MgMnTa2Se6 (#44) was studied in r²SCAN+rVV10, where its formation energy equals -0.99 eV per atom.

MgZn3S2Se2 (#160) was studied in SCAN+rVV10 (remark: doubtful: the cell isn't fully relaxed), where its formation energy equals -1.03 eV per atom.

Within r²SCAN+rVV10, Nb2CuSi2 (#71) is found to have a formation energy of -0.57 eV per atom.

Li2FeO2 (#71) was studied in r²SCAN+U, where its formation energy equals -1.85 eV per atom.

Ca3FeNb2O9 (#164) was studied in optB86b-vdW (remark: doubtful: it includes the strain energy of another functional's geometry), where its formation energy equals -2.81 eV per atom.

Within r²SCAN+rVV10, bismuth indate (#62) is found to have a formation energy of -1.60 eV per atom.

Tl2CuCdCl5 (#36) was studied in r²SCAN+rVV10, where its formation energy equals -1.16 eV per atom.

Within r2SCAN meta-GGA, Cu2In3Sn (#129) is found to have a formation energy of -0.04 eV per atom.

Within r²SCAN+rVV10, La5SiTe4 (I4/m) is found to have a formation energy of -1.69 eV per atom.

Within LDA+SOC, Zr2NbRh (#123) (remark: doubtful: it includes the strain energy of another functional's geometry) is found to have a formation energy of -0.38 eV per atom.

Within PET-OMat-S+D3(BJ) (machine-learned potential), NbFeAs (#216) is found to have a formation energy of -0.53 eV per atom.

Within r²SCAN+rVV10, Sr4GaSb4 (#137) is found to have a formation energy of -1.04 eV per atom.

Within PET-OMat-S (machine-learned potential), Zr6RuRh (#139) is found to have a formation energy of -0.35 eV per atom.

Ca2IrGa12 (#123) was studied in r2SCAN meta-GGA, where its formation energy equals -0.38 eV per atom.

PdAlSb (#216) was studied in RPA@r²SCAN, where its formation energy equals -0.48 eV per atom.

Within r2SCAN meta-GGA, stannite-type Cu2HgSnTe4 is found to have a formation energy of -0.19 eV per atom.

Within HSE06 hybrid DFT, AgAl5 (#123) (remark: doubtful: it includes the strain energy of another functional's geometry) is found to have a formation energy of 0.00 eV per atom.

Within r2SCAN meta-GGA, ScAuCd (#123) is found to have a formation energy of -0.54 eV per atom.

Ba2ScCmO6 (#225) was studied in r2SCAN meta-GGA, where its formation energy equals -3.09 eV per atom.

Li4HfTe4 (#121) was studied in r²SCAN+rVV10, where its formation energy equals -1.01 eV per atom.

Pd2Te3 (#63) was studied in r²SCAN+rVV10, where its formation energy equals -0.27 eV per atom.

NaRhSe2 (#166) was studied in r²SCAN+rVV10, where its formation energy equals -0.83 eV per atom.

Within r²SCAN+rVV10, Ti2RuO7 (#8) is found to have a formation energy of -2.37 eV per atom.

Mg2ZnSeS2 (#36) was studied in r²SCAN+rVV10, where its formation energy equals -1.35 eV per atom.

Within r²SCAN+rVV10, NaTlGa2Te4 (I422) is found to have a formation energy of -0.57 eV per atom.

Within r²SCAN+SOC, CuSnAsTe (#160) is found to have a formation energy of -0.14 eV per atom.

Within optB88-vdW, CTe2 (P42/mnm) is found to have a formation energy of 1.12 eV per atom.

Within PET-OMat-S (machine-learned potential), Pb2Hg2Zn3Te7 (R3m) is found to have a formation energy of -0.28 eV per atom.

MgZn2Se3 (#186) was studied in OFR2, where its formation energy equals -0.92 eV per atom.

silver thiophosphate (#121) was studied in r2SCAN meta-GGA, where its formation energy equals -0.25 eV per atom.

InTa3O9 (#11) was studied in r2SCAN meta-GGA, where its formation energy equals -2.82 eV per atom.

Within HSE06 hybrid DFT, CeTi2B2 (I4/mmm) (remark: doubtful: it includes the strain energy of another functional's geometry) is found to have a formation energy of -0.29 eV per atom.